Simulation summary

Q: What does optB88-vdW give for AlGaSSe₂ in R3m?
A: The cell volume (hexagonal axes) is 337.7 Å³, the number of atoms in the cell is 15 and the volume per atom is 22.52 Å³.

Q: What does PBEsol give for Re₂MoO₉ in P-3m1?
A: The cell volume V (Z = 1) is 161.2 Å³.

Task: estimate the Stillinger-Weber (force field) result for HgZnS₂ in Cm.
Answer: cell volume 536.1 Å³ and number of formula units Z 6

Task: estimate the optPBE-vdW result for RuCuBi₂O₆ in R3 (remark: not the ground state; doubtful).
Answer: volume of the conventional unit cell (hexagonal axes) 410.7 Å³, number of formula units Z 3 and volume per atom 13.69 Å³

Q: What does r2SCAN+D3(BJ) give for In2SbP in P-4m2?
A: The conventional cell volume is 119.1 Å³ and the number of formula units Z is 1.

Task: estimate the BEEF-vdW result for Sn₄Si₉C in Cm.
Answer: volume of the conventional unit cell (28 atoms) 621.8 Å³

Q: What does r2SCAN+rVV10 give for PAt₃O₄ in P2/c?
A: The unit-cell volume is 768.6 Å³ and the number of formula units Z is 4.

Task: estimate the PBE result for TiVO₄ in Pmn2₁.
Answer: unit cell volume 124.5 Å³ and number of atoms in the cell 12

Task: estimate the r2SCAN result for SnSi₃ in P-4m2.
Answer: unit-cell volume 93.55 Å³ and number of formula units Z 1

Task: estimate the r2SCAN result for Sr₂Fe₃O₆Te in I4/mmm.
Answer: cell volume V 943.7 Å³ and number of formula units Z 4

Q: What does GFN1-xTB (tight binding) give for ZrTi₃N₄ in Cmmm?
A: The cell volume V is 301.2 Å³ and the number of formula units Z is 4.

Q: What does PBEsol give for Ti₂Ga in P6₃/mmc?
A: The conventional cell volume (6 atoms) is 93.25 Å³.

Task: estimate the r2SCAN result for Sn₃SiGe₂O₁₂ in P2.
Answer: unit cell volume 288.8 Å³ and number of atoms in the cell 18

Task: estimate the r2SCAN result for Mg₄RhAu in P4/mmm.
Answer: unit cell volume (6 atoms) 106.4 Å³ and volume per atom 17.73 Å³

Task: estimate the PBEsol result for HfPd₂Si₂ in I4/mmm.
Answer: unit-cell volume 153.8 Å³ and number of atoms in the cell 10

Q: What does HSE06 give for DyAuS₂ in R-3m?
A: The unit cell volume (hexagonal axes) is 322.4 Å³ and the number of formula units Z is 3.